Simulation summary

baddeleyite-type hafnium(IV) oxide, defect pair of a tin atom occupying a hafnium lattice site and a tungsten atom occupying a hafnium lattice site (SnHf–WHf) by DFT-HSE06 (remark: some electrons of W_Hf(-3) may be the host's own) => complex binding energy (Fermi energy at the conduction band edge, positive = bound) -0.68 eV
α-quartz silicon(IV) oxide, defect pair of a hafnium atom occupying a silicon lattice site and a sulfur atom occupying an oxygen lattice site (HfSi–SO) by DFT-HSE06 (remark: the host may rearrange around Hf_Si–S_O(+2); S_O(+2) may not be converged; the host may rearrange around S_O(+2)) => complex binding energy (Hf_Si[0] + S_O[+2] -> (Hf_Si–S_O)[+2], positive = bound) 1.72 eV
cubic yttrium sesquioxide (Ia-3), defect pair of an aluminum atom occupying an yttrium lattice site and an aluminum atom occupying an yttrium lattice site (AlY–AlY) by DFT-HSE06 (remark: the host may rearrange around Al_Y–Al_Y(+2)) => complex binding energy (Al_Y[+1] + Al_Y[+1] -> (Al_Y–Al_Y)[+2], positive = bound) 0.68 eV
diamond cubic Si (Fd-3m), Zn on Si's site next to interstitial Ni by DFT-HSE06 => complex binding energy (Fermi energy at the valence band edge, positive = bound) 1.11 eV, complex binding energy (Fermi energy at mid-gap, positive = bound) 0.86 eV, complex binding energy (Fermi energy at the conduction band edge, positive = bound) 0.29 eV, complex binding energy (neutral pair from neutral constituents, positive = bound) 1.11 eV
4H-carborundum, defect pair of an arsenic atom occupying a silicon lattice site and a titanium atom occupying a silicon lattice site (AsSi–TiSi) by DFT-r2SCAN => complex binding energy (As_Si[+1] + Ti_Si[0] -> (As_Si–Ti_Si)[+1], positive = bound) -0.03 eV, complex binding energy (As_Si[+1] + Ti_Si[-1] -> (As_Si–Ti_Si)[0], positive = bound) 0.52 eV
diamond-cubic germanium (Fd-3m), defect pair of a substitutional nitrogen impurity and an oxygen interstitial (N_Ge–O_i) by DFT-HSE06 => complex binding energy (Fermi energy at the valence band edge, positive = bound) 0.74 eV, complex binding energy (Fermi energy at mid-gap, positive = bound) 0.84 eV, complex binding energy (Fermi energy at the conduction band edge, positive = bound) 0.84 eV, complex binding energy (neutral pair from neutral constituents, positive = bound) 0.82 eV
zincblende gallium monoarsenide, defect pair of an oxygen atom occupying an arsenic lattice site and a silicon atom occupying an arsenic lattice site (OAs–SiAs) by DFT-HSE06 => complex binding energy (O_As[+1] + Si_As[-1] -> (O_As–Si_As)[0], positive = bound) 0.40 eV
zincblende SiGe (F-43m), defect pair of a phosphorus atom occupying a silicon lattice site and an antimony atom occupying a silicon lattice site (PSi–SbSi), alloy with ordered site occupancy by DFT-HSE06 (remark: P_Si(+1) can rearrange into a lower defect) => complex binding energy (P_Si[+1] + Sb_Si[+1] -> (P_Si–Sb_Si)[+2], positive = bound) -0.28 eV, complex binding energy (P_Si[+1] + Sb_Si[+1] + e⁻ -> (P_Si–Sb_Si)[+1], positive = bound) -0.13 eV
wurtzite gallium mononitride (P63mc), defect pair of a silicon atom occupying a gallium lattice site and a silicon atom occupying a gallium lattice site (SiGa–SiGa) by DFT-r2SCAN => complex binding energy (Si_Ga[+1] + Si_Ga[+1] -> (Si_Ga–Si_Ga)[+2], positive = bound) -0.58 eV
β-Si3N4 (P63/m), Mg on Si's site next to interstitial O by DFT-HSE06 (remark: Mg_Si–O_i(+1) can rearrange into a lower defect; Mg_Si–O_i can rearrange into a lower defect) => complex binding energy (Fermi energy at the valence band edge, positive = bound) 1.62 eV
wurtzite zinc monoxide, defect pair of a fluorine atom occupying an oxygen lattice site and a sulfur atom occupying an oxygen lattice site (FO–SO) by PBE0 => complex binding energy (F_O[+1] + S_O[0] -> (F_O–S_O)[+1], positive = bound) 0.04 eV
corundum (aluminum(III) oxide), defect pair of a fluorine atom occupying an oxygen lattice site and a nitrogen atom occupying an oxygen lattice site (FO–NO) by PBE0 (remark: F_O–N_O(+4) may not be converged; the host may rearrange around F_O–N_O(+4)) => complex binding energy (F_O[+1] + N_O[+3] -> (F_O–N_O)[+4], positive = bound) -0.98 eV
bixbyite diindium trioxide (Ia-3), defect pair of a gallium atom occupying an indium lattice site and a zinc atom occupying an indium lattice site (GaIn–ZnIn) by DFT-HSE06 => complex binding energy (Fermi energy at mid-gap, positive = bound) 0.00 eV, complex binding energy (Fermi energy at the conduction band edge, positive = bound) 0.00 eV, complex binding energy (neutral pair from neutral constituents, positive = bound) 0.19 eV
wurtzite aluminium nitride, defect pair of a germanium atom occupying an aluminum lattice site and a scandium atom occupying an aluminum lattice site (GeAl–ScAl) by DFT-HSE06 => complex binding energy (Fermi energy at the valence band edge, positive = bound) 0.01 eV, complex binding energy (Fermi energy at mid-gap, positive = bound) 0.01 eV, complex binding energy (neutral pair from neutral constituents, positive = bound) 0.37 eV
InGaZnO4 (indium gallium zinc oxide) (P2/m), defect pair of a nitrogen atom occupying an oxygen lattice site and a gallium-site vacancy (NO–VGa), alloy with ordered site occupancy by PBE0 (remark: v_Ga can rearrange into a lower defect) => complex binding energy (N_O[0] + V_Ga[-3] -> (N_O–V_Ga)[-3], positive = bound) -0.21 eV
HfSiO4 (hafnium(IV) silicate) (I41/amd), defect pair of a titanium atom occupying a hafnium lattice site and a silicon-site vacancy (TiHf–VSi) by DFT-r2SCAN (remark: the host may rearrange around Ti_Hf–v_Si(-5); Ti_Hf–v_Si(-5) may not be converged; Ti_Hf–v_Si can rearrange into a lower defect; v_Si(-4) may not be converged; v_Si can rearrange into a lower defect) => complex binding energy (Ti_Hf[-1] + V_Si[-4] -> (Ti_Hf–V_Si)[-5], positive = bound) -0.89 eV